Formula, Space group, Method, Plasma frequency [eV], Rms Fermi velocity [×10⁵ m/s], Resistivity times mean free path [×10⁻¹⁶ Ω m²], Lowest plasma frequency [eV], Highest plasma frequency [eV], Resistivity times mean free path along best axis [×10⁻¹⁶ Ω m²]
Sc8Ru2Al, Imm2, r2SCAN, 1.76, 1.93, 32.6, 1.26, 2.07, 25.9